{"compound": "α-palladous chloride", "method": "r2SCAN+rVV10", "magnetic moment [μB per formula unit]": 0.00}
{"compound": "FeHgSn2", "space_group": "P-3m1", "method": "r2SCAN meta-GGA", "remark": "the magnetic order is undecided", "total spin moment [μB per formula unit]": 0.03}
{"compound": "K2PaU3O12", "space_group": "R-3m", "method": "r2SCAN meta-GGA", "magnetic moment [μB/formula unit]": 1.00}
{"compound": "cubic MgNi3N", "space_group": "Pm-3m", "method": "r2SCAN meta-GGA", "M_tot per f.u. [μ_B]": 0.00}
{"compound": "tetragonal niobium monoarsenide", "space_group": "I41md", "method": "r2SCAN+rVV10", "magnetic moment [μB per formula unit]": 0.00}
{"compound": "BaMg2Al2N4", "space_group": "Cm", "method": "r2SCAN meta-GGA", "net magnetic moment [μB/formula unit]": 0.00}
{"compound": "K2TlBi", "space_group": "Fm-3m", "method": "r2SCAN+rVV10", "total magnetic moment per formula unit [μB]": 0.00}
{"compound": "CaFe2O4-type NaTi2O4", "method": "PBEsol+SOC", "magnetic moment [μB/formula unit]": 0.96}
{"compound": "rhombohedral Ni3Fe6TeO15", "space_group": "R3c", "method": "r2SCAN+U", "total spin moment [μB per formula unit]": 0.00}
{"compound": "tetragonal LiLaSb2", "space_group": "P4/nmm", "method": "DFT (PBE)", "magnetic moment [μB per formula unit]": 0.00}
{"compound": "tetragonal VMo4Si3", "space_group": "I4/mcm", "method": "r2SCAN meta-GGA", "magnetic moment [μB/formula unit]": 0.00}
{"compound": "cubic HoAg2Al", "space_group": "Fm-3m", "method": "r2SCAN meta-GGA", "remark": "4f moments left out", "total spin moment [μB per formula unit]": 0.00}
{"compound": "NH4PCl4", "space_group": "P-1", "method": "r2SCAN+D4", "net moment per formula unit [μB]": 0.00}
{"compound": "hexagonal YCo5", "space_group": "P6/mmm", "method": "DFT (PBEsol)", "total spin moment [μB/formula unit]": 7.10}
{"compound": "orthorhombic Fr2FeTe2", "space_group": "Ibam", "method": "r2SCAN+rVV10", "total magnetic moment [μB/formula unit]": 0.00}
{"compound": "monoclinic TiTa2Nb2", "space_group": "C2/m", "method": "r2SCAN meta-GGA", "net magnetic moment [μB per formula unit]": 0.00}